Simulation summary

Nb5Au (C2/m) by PET-MAD-S 1.6 (machine-learned potential) → volume of the unit cell (12 atoms) 216.5 Å³
Ba₃CaSn₂O₉ (P3̄m1) by DFT-PBEsol → conventional cell volume 225.8 Å³, number of formula units Z 1
ZrSi₃O₈ (Cmmm) by rigid-ion Morse (force field) → cell volume V (Z = 2) 226.0 Å³, volume per atom 9.418 Å³
Y₂Pt₄Al₃Sn (P4̄m2) by DFT-r2SCAN → unit cell volume (Z = 1) 189.4 Å³, volume per atom 18.94 Å³
TeSe3O (P1) by r2SCAN+D4 → unit cell volume 261.3 Å³, number of formula units Z 2
ullmannite-type IrSbSe (P2₁3) by DFT-PBEsol → unit cell volume 236.4 Å³, number of formula units Z 4, volume per atom 19.70 Å³
La₂Hf₂O₅Se₂ (I4/mmm) by MACE-MPA-0 (machine-learned potential) → cell volume (Z = 2) 415.4 Å³, volume per atom 18.88 Å³
TiWRhGa (Imm2) by r2SCAN+D3(BJ) → unit cell volume (8 atoms) 116.4 Å³